DFT results

At the DFT-r2SCAN level, VRu3P2 (Pmc21, #26) shows an elastic stiffness C44 of 94.9 GPa, an elastic stiffness C55 of 125 GPa and an elastic stiffness C66 of 116 GPa.